Simulation summary

According to optB88-vdW, ZnP2 (I4122) has an electron effective mass of 0.26 m0.
At the DFT-r2SCAN level, BiInTeO6 (P-31c, trigonal) shows a 5p-projected electron count per In site in the occupied bands of 0.7, a normalized first moment of the occupied In 5p projected density of states about the VBM of -3.85 eV, a 5s-projected electron count per Te site in the occupied bands of 0.7, a normalized first moment of the occupied Te 5s projected density of states about the VBM of -9.83 eV, a 5p-projected electron count per Te site in the occupied bands of 1.3 and a normalized first moment of the occupied Te 5p projected density of states about the VBM of -5.64 eV.
At the DFT-r2SCAN level, TiV2Al2 (P4/mbm, tetragonal) shows a Ti 3d PDOS at EF (states/eV/Ti atom) of 0.83, a V 3d PDOS at EF (states/eV/V atom) of 0.90 and an Al 3p PDOS at EF (states/eV/Al atom) of 0.11.
According to DFT-HSE06, Co2V3W(PO4)6 (P1) has a maximum absolute local magnetic moment on Co (atomic-sphere integration) of 2.69 Bohr magnetons, a maximum absolute local magnetic moment on V (atomic-sphere integration) of 1.53 Bohr magnetons and a maximum absolute local magnetic moment on W (atomic-sphere integration) of 0.43 Bohr magnetons.